Calculated properties

crystal  space group  case  functional  remark  result
GaAl2N3  #8  n-type carriers  HSE06 + SOC  -  Seebeck coefficient S at T = 900 K and doping concentration 1e+18 cm⁻³ -472 μV K⁻¹; Seebeck coefficient S at T = 900 K and doping concentration 1e+19 cm⁻³ -278 μV K⁻¹; Seebeck coefficient S at T = 900 K and doping concentration 1e+20 cm⁻³ -111 μV K⁻¹
MgGa4O7  #15  n-type carriers  r2SCAN + SOC  -  Seebeck coefficient S at T = 900 K and doping concentration 1e+18 cm⁻³ -495 μV K⁻¹; Seebeck coefficient S at T = 900 K and doping concentration 1e+19 cm⁻³ -300 μV K⁻¹; Seebeck coefficient S at T = 900 K and doping concentration 1e+20 cm⁻³ -127 μV K⁻¹
Sr2SiSe2S2  #11  n-type carriers  HSE06 + SOC  -  Seebeck coefficient S at T = 900 K and doping concentration 1e+18 cm⁻³ -643 μV K⁻¹; Seebeck coefficient S at T = 900 K and doping concentration 1e+19 cm⁻³ -445 μV K⁻¹; Seebeck coefficient S at T = 900 K and doping concentration 1e+20 cm⁻³ -254 μV K⁻¹; Seebeck coefficient S at T = 900 K and doping concentration 1e+21 cm⁻³ -113 μV K⁻¹
BaNb4O11  #182  valence-band holes  r2SCAN + SOC  -  Seebeck coefficient S at T = 900 K and doping concentration 1e+18 cm⁻³ 827 μV K⁻¹; Seebeck coefficient S at T = 900 K and doping concentration 1e+19 cm⁻³ 629 μV K⁻¹; Seebeck coefficient S at T = 900 K and doping concentration 1e+20 cm⁻³ 430 μV K⁻¹; Seebeck coefficient S at T = 900 K and doping concentration 1e+21 cm⁻³ 232 μV K⁻¹
Ag2GaBSe4  #82  n-type carriers  r2SCAN + SOC  -  Seebeck coefficient S at T = 900 K and doping concentration 1e+18 cm⁻³ -385 μV K⁻¹; Seebeck coefficient S at T = 900 K and doping concentration 1e+19 cm⁻³ -199 μV K⁻¹; Seebeck coefficient S at T = 900 K and doping concentration 1e+20 cm⁻³ -76 μV K⁻¹
La2B4O9  #2  valence-band holes  r2SCAN + SOC  The holes are so heavy that they may hop rather than move in bands, which the calculation assumes  Seebeck coefficient S at T = 900 K and doping concentration 1e+18 cm⁻³ 822 μV K⁻¹; Seebeck coefficient S at T = 900 K and doping concentration 1e+19 cm⁻³ 624 μV K⁻¹; Seebeck coefficient S at T = 900 K and doping concentration 1e+20 cm⁻³ 426 μV K⁻¹; Seebeck coefficient S at T = 900 K and doping concentration 1e+21 cm⁻³ 229 μV K⁻¹
Sr3MoO6  P21/c  electrons  r2SCAN + SOC  -  Seebeck coefficient S at T = 900 K and doping concentration 1e+18 cm⁻³ -754 μV K⁻¹; Seebeck coefficient S at T = 900 K and doping concentration 1e+19 cm⁻³ -556 μV K⁻¹; Seebeck coefficient S at T = 900 K and doping concentration 1e+20 cm⁻³ -359 μV K⁻¹; Seebeck coefficient S at T = 900 K and doping concentration 1e+21 cm⁻³ -172 μV K⁻¹
zinc silicate  #121  n-type carriers  HSE06 + SOC  -  Seebeck coefficient S at T = 900 K and doping concentration 1e+18 cm⁻³ -513 μV K⁻¹; Seebeck coefficient S at T = 900 K and doping concentration 1e+19 cm⁻³ -317 μV K⁻¹; Seebeck coefficient S at T = 900 K and doping concentration 1e+20 cm⁻³ -139 μV K⁻¹
YBiO4  #13  n-type carriers  r2SCAN + SOC  -  Seebeck coefficient S at T = 900 K and doping concentration 1e+18 cm⁻³ -530 μV K⁻¹; Seebeck coefficient S at T = 900 K and doping concentration 1e+19 cm⁻³ -336 μV K⁻¹; Seebeck coefficient S at T = 900 K and doping concentration 1e+20 cm⁻³ -158 μV K⁻¹
KYO2  #166  n-type carriers  HSE06 + SOC  -  Seebeck coefficient S at T = 900 K and doping concentration 1e+18 cm⁻³ -695 μV K⁻¹; Seebeck coefficient S at T = 900 K and doping concentration 1e+19 cm⁻³ -497 μV K⁻¹; Seebeck coefficient S at T = 900 K and doping concentration 1e+20 cm⁻³ -302 μV K⁻¹; Seebeck coefficient S at T = 900 K and doping concentration 1e+21 cm⁻³ -130 μV K⁻¹
6H-Ba4Ta2O9  #176  n-type carriers  r2SCAN + SOC  -  Seebeck coefficient S at T = 900 K and doping concentration 1e+18 cm⁻³ -738 μV K⁻¹; Seebeck coefficient S at T = 900 K and doping concentration 1e+19 cm⁻³ -539 μV K⁻¹; Seebeck coefficient S at T = 900 K and doping concentration 1e+20 cm⁻³ -342 μV K⁻¹; Seebeck coefficient S at T = 900 K and doping concentration 1e+21 cm⁻³ -150 μV K⁻¹
Ba3Hf2Se7  I4/mmm  electrons  HSE06 + SOC  -  Seebeck coefficient S at T = 900 K and doping concentration 1e+18 cm⁻³ -510 μV K⁻¹; Seebeck coefficient S at T = 900 K and doping concentration 1e+19 cm⁻³ -337 μV K⁻¹; Seebeck coefficient S at T = 900 K and doping concentration 1e+20 cm⁻³ -150 μV K⁻¹